Simulation summary

We ran r2SCAN+rVV10 on BaO (100) grown on CaZrO3 (010) and found that its ideal work of separation is 2.56 J m⁻², its shortest distance across the interface is 2.16 angstrom and its interface dipole Δ is -2.27 eV.
When AlInP2 (100) [zincblende (110)] grown on HfGeTe4 (010) is calculated with r2SCAN+rVV10, the ideal work of separation is 0.38 J m⁻², the shortest distance across the interface is 2.94 angstrom and the interface dipole Δ is 0.72 eV.
When I-4 Cu2ZnSnSe4(100) on P4/nmm Bi2OS2(001) is calculated with r2SCAN+rVV10, the ideal work of separation is 0.277 J m⁻², the shortest distance across the interface is 2.20 angstrom and the interface dipole Δ is 0.407 eV.
We ran r2SCAN+rVV10 on Ti6O (0001) grown on GaSb (111)A (remark: this method failed a lab check: work of separation) and found that its ideal work of separation is 2.76 J m⁻².
We ran r2SCAN+rVV10 on R-3 ZnSnF6(01-12) on Cmcm Ta3N5(110) and found that its ideal work of separation is 0.887 J m⁻², its shortest distance across the interface is 1.91 angstrom and its interface dipole Δ is 1.42 eV.
When NbRu (110) grown on Pb2OClF (010) is calculated with r2SCAN+rVV10 (remark: this method failed a lab check: work of separation), the ideal work of separation is 0.957 J m⁻².
We ran r2SCAN+rVV10 on Cu2ZnGeSe4 (001) grown on InGa3N4 (010) [wurtzite (11-20)] and found that its ideal work of separation is 1.12 J m⁻², its shortest distance across the interface is 1.94 angstrom and its interface dipole Δ is -0.457 eV.
When Pd2Si (11-21) grown on TiSi2 (010) [Fddd] is calculated with r2SCAN+rVV10, the ideal work of separation is 2.86 J m⁻², the shortest distance across the interface is 2.32 angstrom and the work function difference (Pd2Si minus TiSi2) is 0.74 eV.
We ran r2SCAN+rVV10 on Hf5Si3 (0001) grown on CuS (0001) and found that its ideal work of separation is 4.70 J m⁻², its shortest distance across the interface is 2.43 angstrom and its work function difference (Hf5Si3 minus CuS) is -0.771 eV.
We ran r2SCAN+rVV10 on AgAlS2 (110) grown on cubic ZnS (110) and found that its ideal work of separation is 0.496 J m⁻², its shortest distance across the interface is 2.35 angstrom and its interface dipole Δ is 0.335 eV.
When AgMg(110) on ZrN(001) (rock salt structure) is calculated with r2SCAN+rVV10, the ideal work of separation is 1.59 J m⁻², the work of adhesion (limited to the metal's work of cohesion) is 1.59 J m⁻², the wetting angle is 63 deg and the interface distance d_int is 2.69 angstrom.
When NiSb2 (110) grown on AlGaAs2 (112) [zincblende (110)] is calculated with r2SCAN+rVV10 (remark: this method failed a lab check: work of separation), the ideal work of separation is 0.998 J m⁻².
When ZnSiAs2 (100) grown on AlInN2 (100) [wurtzite (11-20)] is calculated with r2SCAN+rVV10, the ideal work of separation is 1.38 J m⁻², the shortest distance across the interface is 1.91 angstrom and the interface dipole Δ is 1.08 eV.
When InGaN2 (100) [wurtzite (11-20)] grown on B6P (01-12) is calculated with r2SCAN+rVV10, the ideal work of separation is 3.56 J m⁻², the shortest distance across the interface is 1.52 angstrom and the interface dipole Δ is -0.36 eV.
We ran r2SCAN+rVV10 on Fm-3m CaS(100) on P-3m1 CaMg2Sb2(0001) and found that its ideal work of separation is 0.796 J m⁻², its shortest distance across the interface is 2.55 angstrom and its interface dipole Δ is -0.831 eV.
When R3m Sb2TeSe2(0001) on I4/mmm CsAuCl3(112) is calculated with r2SCAN+rVV10, the ideal work of separation is 0.22 J m⁻², the shortest distance across the interface is 3.26 angstrom and the interface dipole Δ is -0.87 eV.